Calculated properties

According to r2SCAN, the 155Gd Mössbauer spectrum of Gd6Al2SiS14 (P3, no. 143) has an average Mössbauer isomer shift (IS) referenced to a source in a matrix of SmPd3 of 0.59 mm/s.